First-principles data

At the DFT (r2SCAN) level, Rb3TlO3 (space group C2/m) shows a unit cell volume of 636.7 Å³, a number of atoms in the cell of 28 and a volume per atom of 22.74 Å³.

According to DFT (r2SCAN), rhombohedral Cu₃Si₂ (space group R3̄m) has a unit cell volume (hexagonal axes, 15 atoms) of 182.8 Å³.

At the DFT (r2SCAN) level, tetragonal TiPt₅P (space group P4/mmm) shows a unit cell volume (7 atoms) of 106.4 Å³.

At the PBE+U level, monoclinic Fe₅CrO₈ (space group P2/m) shows a unit cell volume of 311.4 Å³ and a number of atoms in the cell of 28.

According to r²SCAN+rVV10, orthorhombic Ba₂TeO₅ (space group Pnma) has a unit cell volume of 488.3 Å³ and a number of atoms in the cell of 32.

According to DFT (LDA), monoclinic In₅N₂As₃ (space group C2) has a unit cell volume of 436.2 Å³ and a number of atoms in the cell of 20.

At the DFT (PBE) level, karrooite (MgTi₂O₅) (space group Cmcm) shows a unit cell volume of 371.3 Å³ and a number of atoms in the cell of 32.

At the DFT (PBEsol) level, Zn2SiMoO7 (space group Cm) shows a unit cell volume (Z = 2) of 265.1 Å³.

According to GFN1-xTB (tight binding), rhombohedral In₃Ga₄P₆As (space group R3m) has a unit cell volume (hexagonal axes, Z = 3) of 1004 Å³.

According to hybrid DFT (HSE06), rhombohedral LaNiSi₂ (space group R3m) has a unit cell volume (hexagonal axes, 12 atoms) of 222.8 Å³.

According to DFT (r2SCAN), Ag3InO6 (space group C2/m) has a unit cell volume (Z = 2) of 260.6 Å³.

At the hybrid DFT (HSE06) level, Sc3HfCu2 (space group P4/mmm) shows a unit cell volume (6 atoms) of 116.8 Å³.